Calculated properties

Formula & System & Method & Remark & Result \\
\hline
a-In0.38Sn0.36Zn0.26O1.55 & - & r2SCAN+rVV10 & a learned potential made the glass & dens. 6.51 g/cm^3 \\
monoclinic ZrO2 & N substitutional on O next to a Mg substitutional on Zr (N_{O}–Mg_{Zr}) & HSE & - & metastable (-3/-2) CTL above the VBM 2.36 eV; metastable (-3/-2) CTL below the CBM 2.85 eV \\